Calculated properties

With AM05, we obtain for Li2Ca4PNSe2 (I4/mmm, tetragonal) (remark: doubtful) a mean electronic relative permittivity of 7.027 and a long-wavelength refractive index (mean over directions) of 2.651.

Calculations on Ba3As2O8 (R-3m, rhombohedral) with AK13 yield a mean electronic relative permittivity of 3.109, a long-wavelength refractive index (mean over directions) of 1.763 and a birefringence (extraordinary less ordinary index) of 0.025.

Calculations on Mg3ZnGe4O12 (C2, monoclinic) with r2SCAN meta-GGA yield a mean electronic relative permittivity of 3.316 and a long-wavelength refractive index (mean over directions) of 1.821.

With r2SCAN+D3(BJ), we obtain for MgCd4Te5 (Imm2, orthorhombic) a mean electronic relative permittivity of 6.861 and a long-wavelength refractive index (mean over directions) of 2.619.